At the r2SCAN level, Zn4RhNiLa2 (010) (space group Amm2) (top layer Zn4RhNiLa2, then Zn4RhNiLa2) shows an outer atoms move out from slab middle (Rh) of -0.14 Å, an outer atoms move out from slab middle (La) of -0.04 Å and an outer atoms move out from slab middle (Ni) of -0.21 Å.
According to r2SCAN, CrRb2O4 (100) (space group Pnma) (top layer Rb, then 2 O, O, Cr and O) has an outer atoms move out from slab middle (Rb) of 0.14 Å.
At the r2SCAN level, Zn2SiO4-II (001) (top layer 2 O, then a half-occupied layer of Zn and Si) shows an outer atoms move out from slab middle (O) of 0.03 Å.
According to r2SCAN, MoSmO4F (10-2) (space group P2_1/c) (top layer O, then F and 2 O) has an outer atoms move out from slab middle (O) of -0.52 Å.
According to r2SCAN, CuBaF4 (010) (space group Cmc2_1) (top layer F, then F and Ba) has an outer atoms move out from slab middle (F) of -0.01 Å.
At the r2SCAN level, Ag4Cu2Ba3 (001) (space group C2/m) (top layer Ag, then Ba) shows an outer atoms move out from slab middle (Ag) of -0.17 Å.
According to r2SCAN+U, IrCo2O6 (110) (space group P4_2/mnm) (top layer O (out of 3 O), then 2 O (out of 3 O) and Co4Ir2O6) has an outer atoms move out from slab middle (O) of -0.02 Å.
At the r2SCAN level, the (001) surface of Sr2CuO3 (space group Immm) (ending in O over Sr) shows an outer atoms move out from slab middle (O) of -0.01 Å.
According to r2SCAN, the (10-2) surface of PrAl3(BO3)4 (space group C2/c) (ending in O (out of 3 O) over half a plane of B4O6, 2 O (out of 3 O) and PrAl3) has an outer atoms move out from slab middle (O) of 0.01 Å.
According to r2SCAN, ordered ScPt2Ga0.5Al0.5 (10-11) (space group P-3m1) (top layer a half-occupied layer of Al, then Sc) has an outer atoms move out from slab middle (Al) of -0.26 Å.
According to r2SCAN+U, rhombohedral MnNiLa2O6 (11-20) (top layer O, then O and O) has an outer atoms move out from slab middle (O) of -0.26 Å.
According to r2SCAN, hexagonal close-packed Al (0001) (top layer Al, then Al) has an outer atoms move out from slab middle (Al) of 0.07 Å.
At the r2SCAN level, the (100) surface of U2O2Cl5 (space group Cmmm) (ending in 2 Cl over U2O2Cl) shows an outer atoms move out from slab middle (Cl) of 0.56 Å.
At the r2SCAN level, AlZn2RhY4 (01-12) (space group R-3m) (top layer Zn, then Y) shows an outer atoms move out from slab middle (Zn) of -0.26 Å.
According to r2SCAN+rVV10, In4CdP4Se (11-20) (space group R3m) (top layer In4CdP4Se, then In4CdP4Se) has an outer atoms move out from slab middle (P) of 0.21 Å, an outer atoms move out from slab middle (In) of -0.47 Å, an outer atoms move out from slab middle (Cd) of -0.33 Å and an outer atoms move out from slab middle (Se) of 0.33 Å.
According to r2SCAN+U, CaZnFeAs2O10 (112) (space group P-1) (top layer a half-occupied layer of Ca, then O) has an outer atoms move out from slab middle (Ca) of -1.04 Å.
At the r2SCAN level, kagome Sn2Fe3 (01-12) (top layer Sn, then 2 Fe) shows an outer atoms move out from slab middle (Sn) of 0.00 Å.
At the r2SCAN level, the (100) surface of TaSiAs (space group P4/nmm) (ending in TaSiAs over TaSiAs) shows an outer atoms move out from slab middle (Ta) of -0.21 Å, an outer atoms move out from slab middle (Si) of 0.00 Å and an outer atoms move out from slab middle (As) of -0.09 Å.
According to r2SCAN, the (010) surface of Ca2LaRuO6 (space group Pc) (ending in O over O and CaO) has an outer atoms move out from slab middle (O) of -0.40 Å.
According to r2SCAN, Ta3YN6 (10-3) (space group P2_1/m) (top layer N, then N and N) has an outer atoms move out from slab middle (N) of -0.19 Å.
According to r2SCAN, the (001) surface of Nb4RhPt3 (space group C2/m) (ending in half a plane of Pt over Nb, Pt, Nb and Rh) has an outer atoms move out from slab middle (Pt) of -0.18 Å.
According to r2SCAN, the (001) surface of Sc2FeZnC (space group P4/mmm) (ending in half a plane of FeZn over Sc2C) has an outer atoms move out from slab middle (Fe) of -0.03 Å and an outer atoms move out from slab middle (Zn) of 0.00 Å.
At the r2SCAN level, CsCl-type TcV (110) (top layer TcV, then TcV) shows an outer atoms move out from slab middle (V) of -0.09 Å and an outer atoms move out from slab middle (Tc) of -0.09 Å.
At the r2SCAN level, Ag2Mg3Y2 (001) (space group C2/m) (top layer Mg, then Y) shows an outer atoms move out from slab middle (Mg) of -0.09 Å.
According to r2SCAN, ordered TiGe1.5Si0.5 (001) (space group Pmma) (top layer Ge, then Ti, pattern: 1 of 2 that end so) has an outer atoms move out from slab middle (Ge) of -0.07 Å.
According to r2SCAN+rVV10, TaTe5 (010) (space group Cmcm) (top layer 2 Te, then Te) has an outer atoms move out from slab middle (Te) of 0.02 Å.
According to r2SCAN+rVV10, C22H18CuLu2N2O18 (001) (space group P-1) (top layer H (out of HO), then O (out of HO) and CO) has an outer atoms move out from slab middle (H) of 0.43 Å.
At the r2SCAN level, the (111) surface of HoPt2 (space group Fd-3m) (ending in half a plane of Pt over Ho) shows an outer atoms move out from slab middle (Pt) of -0.06 Å.
At the r2SCAN level, antifluorite Rh2P (111) (top layer Rh, then P) shows an outer atoms move out from slab middle (Rh) of -0.07 Å.
According to r2SCAN, Bi2Co2NbSc (100) (space group Pmn2_1) (top layer Bi2Co2NbSc, then Bi2Co2NbSc) has an outer atoms move out from slab middle (Sc) of -0.06 Å, an outer atoms move out from slab middle (Nb) of -0.28 Å and an outer atoms move out from slab middle (Bi) of 0.26 Å.
According to r2SCAN, the (100) surface of Pd2ZrSn (space group Fm-3m) (ending in half a plane of Pd over ZrSn) has an outer atoms move out from slab middle (Pd) of -0.28 Å.
At the r2SCAN level, chalcopyrite In0.5Ga0.5P (110) (space group I-42d) (top layer P, then InGa) shows an outer atoms move out from slab middle (P) of 0.20 Å.